First-principles data

With PET-MAD-S 1.6 (machine-learned potential), we obtain for WNb2Pt in Amm2 a unit cell volume of 269.1 Å³, a number of atoms in the cell of 16 and a volume per atom of 16.82 Å³. Calculations on Sc3RuIn3Ge2 in P-62m with r²SCAN yield a unit-cell volume of 179.9 Å³, a number of formula units Z of 1 and a volume per atom of 19.99 Å³. Calculations on AlTaO4 (aluminum tantalate) in C2/m with r²SCAN yield a volume of the conventional unit cell of 282.0 Å³ and a number of formula units Z of 4. With HSE, we obtain for FrCdI3 in C2/m a unit cell volume of 1041 Å³ and a number of formula units Z of 4. Calculations on Ba2SrTe3 in P-3m1 with r²SCAN yield a unit cell volume of 251.2 Å³ and a number of atoms in the cell of 6. Calculations on MgCd5ZnTe7 in R3m with r²SCAN yield a volume of the unit cell (hexagonal axes, 42 atoms) of 1431 Å³ and a volume per atom of 34.07 Å³. Calculations on MgBeGe2As2P2 in C2 with PET-OMAD-S (machine-learned potential) yield a unit cell volume of 331.4 Å³ and a number of formula units Z of 2. With r²SCAN, we obtain for Sr2La4Cu4O13 in Cmmm a unit-cell volume (Z = 2) of 598.0 Å³. Calculations on MgGa2Ge in P4/mmm with r²SCAN (remark: doubtful: it relaxed to a cell whose proportions differ from the given one's by over 8%) yield a volume of the conventional unit cell (4 atoms) of 72.43 Å³. With GGA-PBE, we obtain for kappa-Co3AlC in Pm-3m a cell volume (5 atoms) of 51.43 Å³ and a volume per atom of 10.29 Å³. With r²SCAN+rVV10, we obtain for RbY2SbS5 in C2/m a unit-cell volume of 964.8 Å³, a number of atoms in the cell of 36 and a volume per atom of 26.80 Å³. Calculations on TiSnO4 in I-4m2 with DFT-LDA yield a volume of the unit cell (12 atoms) of 151.1 Å³. Calculations on CrAlGa3 in R-3m with SevenNet-0 (machine-learned potential) yield a conventional cell volume (hexagonal axes, Z = 3) of 270.4 Å³. Calculations on FeAuF6 in R-3 with r²SCANh yield a unit cell volume (hexagonal axes, Z = 3) of 323.9 Å³ and a volume per atom of 13.49 Å³. With r²SCAN+rVV10, we obtain for C13H19AlCl2N2 in C2/c a volume of the unit cell of 1527 Å³ and a number of formula units Z of 4. Calculations on LaCuO2 in P63/mmc with r²SCAN yield a conventional cell volume of 144.7 Å³ and a number of formula units Z of 2.